Computed values

When La5Ag4Zn [P4/mmm] is calculated with r2SCAN meta-GGA, the R at λ = 450 nm is 49 %, the R at λ = 550 nm is 55 %, the R at λ = 633 nm is 55 % and the R at λ = 650 nm is 56 %. We ran r2SCAN meta-GGA on RhZnIn [P-62m] and found that its R at λ = 450 nm is 53 %, its R at λ = 550 nm is 57 %, its R at λ = 633 nm is 59 % and its R at λ = 650 nm is 59 %. We ran r2SCAN meta-GGA on Sc4Rh3Al16 [P4/mmm] and found that its R at λ = 450 nm is 53 %, its R at λ = 550 nm is 56 %, its R at λ = 633 nm is 55 % and its R at λ = 650 nm is 56 %. When Th$_{6}$C$_{3}$N$_{2}$H [C2/m, #12] is calculated with r2SCAN meta-GGA, the R at λ = 450 nm is 32 %, the R at λ = 550 nm is 33 %, the R at λ = 633 nm is 33 % and the R at λ = 650 nm is 34 %.